DFT results

At the r2SCAN level, orthorhombic SnVTi₂ [#40] shows an ωp of 2.29 eV, a root-mean-square Fermi velocity of 2.18 ×10⁵ m/s, a figure of merit ρ0λ of 22.6 ×10⁻¹⁶ Ω m², a lowest Drude plasma frequency of 1.42 eV, a largest principal plasma frequency of 3.26 eV and a resistivity–mean free path product along the best axis of 13.1 ×10⁻¹⁶ Ω m².
According to r2SCAN, V3Cr3Si2 [R32] has an ωp of 2.99 eV, a root-mean-square Fermi velocity of 3.10 ×10⁵ m/s, a figure of merit ρ0λ of 17.3 ×10⁻¹⁶ Ω m², a lowest Drude plasma frequency of 2.97 eV, a largest principal plasma frequency of 3.02 eV and a resistivity–mean free path product along the best axis of 17.0 ×10⁻¹⁶ Ω m².
According to r2SCAN, orthorhombic Al₉Cu₂Sr₃ [#71] has an ωp of 3.96 eV, a root-mean-square Fermi velocity of 5.93 ×10⁵ m/s, a figure of merit ρ0λ of 19.3 ×10⁻¹⁶ Ω m², a lowest Drude plasma frequency of 3.47 eV, a largest principal plasma frequency of 4.29 eV and a resistivity–mean free path product along the best axis of 16.5 ×10⁻¹⁶ Ω m².
At the r2SCAN level, cubic CuIrZrSc [#216] shows an ωp of 4.09 eV, a root-mean-square Fermi velocity of 3.96 ×10⁵ m/s and a figure of merit ρ0λ of 11.9 ×10⁻¹⁶ Ω m².
At the r2SCAN level, monoclinic CrCe₂Na₃S₆ [#12] shows an ωp of 0.27 eV, a root-mean-square Fermi velocity of 0.53 ×10⁵ m/s, a figure of merit ρ0λ of 468 ×10⁻¹⁶ Ω m², a lowest Drude plasma frequency of 0.15 eV, a largest principal plasma frequency of 0.38 eV and a resistivity–mean free path product along the best axis of 286 ×10⁻¹⁶ Ω m².
According to r2SCAN, tetragonal In₃Sc₂Ca [#123] has an ωp of 3.21 eV, a root-mean-square Fermi velocity of 3.65 ×10⁵ m/s, a figure of merit ρ0λ of 21.5 ×10⁻¹⁶ Ω m², a lowest Drude plasma frequency of 2.22 eV, a largest principal plasma frequency of 3.60 eV and a resistivity–mean free path product along the best axis of 17.7 ×10⁻¹⁶ Ω m².
At the r2SCAN level, La5Ag4 [C2/m] shows an ωp of 2.04 eV, a root-mean-square Fermi velocity of 2.23 ×10⁵ m/s, a figure of merit ρ0λ of 28.8 ×10⁻¹⁶ Ω m², a lowest Drude plasma frequency of 1.51 eV, a largest principal plasma frequency of 2.30 eV and a resistivity–mean free path product along the best axis of 23.6 ×10⁻¹⁶ Ω m².
At the r2SCAN level, orthorhombic Co₄Hf₃Ge₂Si₂ [#71] shows an ωp of 2.15 eV, a root-mean-square Fermi velocity of 2.58 ×10⁵ m/s, a figure of merit ρ0λ of 29.9 ×10⁻¹⁶ Ω m², a lowest Drude plasma frequency of 1.37 eV, a largest principal plasma frequency of 2.79 eV and a resistivity–mean free path product along the best axis of 19.4 ×10⁻¹⁶ Ω m².